orthorhombic GeF2(101) grown on rhombohedral Fe2O3(0001); r2SCAN+rVV10; work of separation: 1.11 J m-2; smallest cross-interface atomic separation: 1.88 angstrom; interfacial dipole shift: 1.41 eV
fcc Pt(100) grown on cubic MnO(100); r2SCAN+rVV10 (remark: this method failed a lab check: work of separation); work of separation: 2.29 J m-2
cubic Cu3TaSe4(110) grown on cubic Si(100), coincidence cell 3; r2SCAN+rVV10; work of separation: 1.02 J m-2; smallest cross-interface atomic separation: 2.23 angstrom; interfacial dipole shift: -0.836 eV
Al(001) on YF3(010) (β-YF3 structure); r2SCAN+rVV10 (remark: this method failed a lab check: a work of adhesion's change between two substrates); work of separation: 0.24 J m-2; W_ad (capped at 2γ_metal): 0.24 J m-2; wetting angle θ: 143 deg